DFT results

| compound | symmetry | theory | remark | result |
|---|---|---|---|---|
| NdBO3 | Pnma | r²SCAN | - | density ρ 5.75 g/cm3; formation energy ΔEcp relative to the most competing phases -86 meV per atom |
| trigonal In3Ge2 | No. 164 | r²SCAN | - | density ρ 6.12 g/cm3; cohesive energy per atom 2.94 eV atom⁻¹; density of states at the Fermi energy 0.34 per eV per atom |
| tetragonal Cu3TaO4 | No. 82 | r²SCAN | - | density ρ 6.95 g/cm3; formation energy ΔEcp relative to the most competing phases 38 meV per atom; cohesive energy per atom 5.48 eV atom⁻¹ |
| amorphous Ge19Sn5Se76 | - | r²SCAN+rVV10 | a learned potential made the glass | density ρ 4.269 g/cm3; E-modulus 13.470 GPa; mean coordination number 2.493; mean bond length 2.406 Å; formation energy relative to the pure elements -0.143 eV atom⁻¹ |
| orthorhombic C6H12BNO6 | No. 20 | r²SCAN+rVV10 | - | density ρ 1.51 g/cm3 |
| hexagonal Nb2Ni | No. 194 | r²SCAN | - | density ρ 8.714 g/cm3; average nearest-neighbor distance 2.618 Å; a 4.524 Å; length of lattice vector c 5.257 Å; ⟨d⟩ from the Ni site to its 8 NNs 2.733 Å |
| a-Se0.29Sb0.28Te0.27Ge0.16 | - | r²SCAN+rVV10 | a learned potential made the glass | density ρ 5.393 g/cm3; E-modulus 22.0 GPa; mean coordination number 2.72; mean bond length 2.704 Å; formation energy relative to the pure elements -0.0749 eV atom⁻¹ |
| Ni6GaAs | Fm-3m | r²SCAN | - | density ρ 9.31 g/cm3; formation energy ΔEcp relative to the most competing phases 42 meV per atom; cohesive energy per atom 4.41 eV atom⁻¹; density of states at the Fermi energy 0.71 per eV per atom |
| tetragonal WMn4 | No. 87 | r²SCAN | - | density ρ 10.99 g/cm3; average nearest-neighbor distance 2.487 Å; a 6.248 Å; length of lattice vector c 3.125 Å; ⟨d⟩ from the Mn site to its 14 NNs 2.681 Å |
| Y2MgCo9 | R3m | r²SCAN | - | density ρ 7.19 g/cm3 |
| KLa(SO4)2·H2O | P3221 | r²SCAN | - | density ρ 3.25 g/cm3 |
| tetragonal ordered Ge0.5Si0.5S2 | No. 82 | r²SCAN | - | density ρ 2.71 g/cm3; formation energy ΔEcp relative to the most competing phases 8 meV per atom |